Within r2SCAN, RuAl12 intermetallic in Im-3 is found to have an incompressibility of 101 GPa.
RbOsP2O8 in C2/m was studied in r2SCAN, where its incompressibility equals 39 GPa.
Within r2SCAN, Nb2Ru3Pt3 intermetallic in Pmmm is found to have an incompressibility of 290 GPa.
Within HSE06, La2AsO2 in I4/mmm is found to have an incompressibility of 68 GPa.
TaNbVRu intermetallic in P4mm was studied in r2SCAN, where its incompressibility equals 231 GPa.
Fe2NiPd6 in Fmmm was studied in r2SCAN, where its incompressibility equals 182 GPa.
Within PBEsol, BNT (NaBiTi2O6) in P4mm (remark: doubtful: it relaxed to a cell whose proportions differ from the given one's by over 8%) is found to have an incompressibility of 73 GPa.
Within PET-MAD-S 1.6 (machine-learned potential), ZrCu2Ga intermetallic in P63/mmc is found to have an incompressibility of 126 GPa.